Computed values

Within r2SCAN meta-GGA, Mo (Ibam) is found to have a unit cell volume (12 atoms) of 191.1 Å³.

Within r2SCAN meta-GGA, Sr2Pd3Sn intermetallic (R-3m, rhombohedral) is found to have a cell volume (hexagonal axes, 18 atoms) of 396.0 Å³ and a volume per atom of 22.00 Å³.

Within HSE06 hybrid DFT, Ba2SrIn2 (P-3m1) is found to have a unit cell volume (Z = 1) of 217.8 Å³ and a volume per atom of 43.55 Å³.

Within rVV10, TiSn2Se6 (R-3) is found to have a cell volume V (hexagonal axes, 27 atoms) of 691.2 Å³.

Within r2SCAN meta-GGA, AlGaTeSe4 (I-4, tetragonal) is found to have a conventional cell volume of 375.8 Å³, a number of formula units Z of 2 and a volume per atom of 26.84 Å³.

Ni4Si (nickel silicide) (I4/m, tetragonal) was studied in r2SCAN meta-GGA, where its volume of the conventional unit cell (10 atoms) equals 104.2 Å³.

Rb3AuPb2Sn2 intermetallic (Pmmn, orthorhombic) was studied in r2SCAN+rVV10, where its unit cell volume (16 atoms) equals 624.6 Å³.

In2SnF6 (C2/m) was studied in PET-OMat-S (machine-learned potential), where its unit cell volume (18 atoms) equals 362.2 Å³.

ZnInGa intermetallic (P-1, triclinic) was studied in HSE06 hybrid DFT, where its volume of the unit cell equals 122.0 Å³, its number of atoms in the cell equals 6 and its volume per atom equals 20.34 Å³.

Within r2SCAN meta-GGA, La4Pt11Au3 intermetallic (R-3m, rhombohedral) is found to have a unit cell volume (hexagonal axes, Z = 3) of 1058 Å³ and a volume per atom of 19.60 Å³.

WMoN2 (tungsten molybdenum nitride) (P-6m2, hexagonal) was studied in r2SCAN meta-GGA, where its unit cell volume (4 atoms) equals 40.62 Å³.

Within r2SCAN meta-GGA, Sr3Ga4Al2 intermetallic (C2/m, monoclinic) is found to have a unit cell volume of 448.9 Å³ and a number of atoms in the cell of 18.

Within PET-OMat-S (machine-learned potential), HgZnSn2Sb4 (I-4) is found to have a cell volume V of 552.9 Å³, a number of formula units Z of 2 and a volume per atom of 34.56 Å³.

Al2CoRh3Ni2 intermetallic (Fmmm, orthorhombic) was studied in DFT (PBEsol), where its volume of the unit cell (32 atoms) equals 391.7 Å³.

rock-salt germanium monosulfide was studied in DFT (PBEsol), where its volume of the conventional unit cell equals 152.2 Å³, its number of formula units Z equals 4 and its volume per atom equals 19.02 Å³.

Within rVV10, Al2SeSCl2 (P-1, triclinic) is found to have a unit-cell volume of 300.8 Å³ and a number of atoms in the cell of 12.

Zn2BiSb3 (zinc bismuth antimonide) (P21/c, monoclinic) was studied in r2SCAN meta-GGA, where its cell volume V (24 atoms) equals 769.4 Å³.

Within DFT (PBEsol), luzonite AlGa3As4 (P-43m, cubic) is found to have a unit cell volume of 185.3 Å³ and a number of formula units Z of 1.

CuNbS3 (C2/m) was studied in r2SCAN meta-GGA, where its unit-cell volume (Z = 8) equals 823.2 Å³.

Mn9CoPt2 intermetallic (P-3m1, trigonal) was studied in DFT (PBEsol) (remark: not the ground state), where its cell volume V (Z = 1) equals 134.8 Å³.

Within SevenNet-0 (machine-learned potential), PtHgO2 (P21/c) (remark: doubtful: it relaxed to a cell whose proportions differ from the given one's by over 8%) is found to have a unit cell volume (8 atoms) of 124.3 Å³.

LuTlTe2 (lutetium thallium telluride) (R-3m, rhombohedral) was studied in DFT-LDA, where its conventional cell volume (hexagonal axes) equals 366.4 Å³ and its number of formula units Z equals 3.

GeBi4Te7 (P-3m1) was studied in rev-vdW-DF2, where its volume of the conventional unit cell (Z = 1) equals 399.3 Å³ and its volume per atom equals 33.28 Å³.

1T-hafnium diselenide was studied in PBE+D3(BJ), where its cell volume (Z = 1) equals 72.66 Å³.